Ag(111)/γ-LiAlO2-structured LiAlO₂(100) | r²SCAN+rVV10 (remark: this method failed a lab check: a work of adhesion's change between two substrates) | contact angle 126 degrees